[r2SCAN] BaSbO3 (R-3): unit cell volume (hexagonal axes, 30 atoms) = 457.9 Å³, volume per atom = 15.26 Å³
[r2SCAN] Nb2Ga (I4/mcm): volume of the unit cell = 204.5 Å³, number of formula units Z = 4
[SCAN] CaO (Pm-3m): unit-cell volume (2 atoms) = 24.44 Å³
[PBEsol] CoPdSbAs (Pmm2): unit cell volume (Z = 2) = 133.2 Å³
[r2SCAN+rVV10] Mg3Si2Te6 (R-3): unit cell volume (hexagonal axes, Z = 3) = 947.4 Å³
[HSE06] Ti5SiCN3 (Imm2): cell volume (20 atoms) = 215.0 Å³
[r2SCAN+rVV10] CuCl2 (P21/c): conventional cell volume (6 atoms) = 122.8 Å³
[PBEsol] InBN2 (P-4m2): cell volume V = 39.71 Å³, number of formula units Z = 1
[PET-MAD-S 1.6 (machine-learned potential)] RhAgCu2 (Fm-3m): unit-cell volume = 215.6 Å³, number of formula units Z = 4
[r2SCAN] RaGe3 (P63/mmc): unit cell volume (Z = 2) = 221.7 Å³, volume per atom = 27.71 Å³
[r2SCAN+SOC] Na4SrAs2 (R-3m): cell volume V (hexagonal axes) = 533.0 Å³, number of formula units Z = 3
[rev-vdW-DF2] tungsten(IV) oxide (R3m): cell volume V (hexagonal axes, Z = 3) = 104.1 Å³